* Sr2Ir2Al in Immm, 193Ir Mössbauer spectrum: r²SCAN isomeric shift of iridium referred to Ir metal 1.42 mm/s
* IrSnAlO6 in P-31c, no. 163, 193Ir Mössbauer parameters: r²SCAN isomeric shift of iridium referred to Ir metal -0.23 mm/s
* IrZr3Y3Te2 in P-62m, no. 189, 193Ir Mössbauer parameters: r²SCAN isomeric shift of iridium referred to Ir metal 2.54 mm/s
* IrPt3O8 in P6_3mc, no. 186, 193Ir Mössbauer parameters: r²SCAN isomeric shift of iridium referred to Ir metal -1.23 mm/s